1. BaCaNi intermetallic (space group P2_1/m): PBEsol cell volume V 197.8 Å³, number of atoms in the cell 6
2. Sc6IrZn3 intermetallic (space group P2_1/m): r2SCAN cell volume (20 atoms) 384.0 Å³
3. scandium iron silicide (ScFeSi2) (space group Pbam): r2SCAN unit cell volume 681.6 Å³, number of atoms in the cell 48
4. CaAlSi (space group P63/mmc): r2SCAN cell volume V (Z = 4) 265.3 Å³, volume per atom 22.11 Å³
5. ordered Ta0.875Nb0.125N (space group P-6m2): PET-OMat-S (machine-learned potential) unit cell volume 172.3 Å³, number of atoms in the cell 16
6. Hf2CP (space group P63/mmc): LAK unit cell volume 123.2 Å³, number of atoms in the cell 8, volume per atom 15.40 Å³
7. alpha-WO3 (space group P4/nmm): PBEsol unit-cell volume (Z = 2) 111.5 Å³
8. SrZn2N2 (space group P-3m1): r2SCAN+rVV10 unit cell volume (5 atoms) 66.35 Å³, volume per atom 13.27 Å³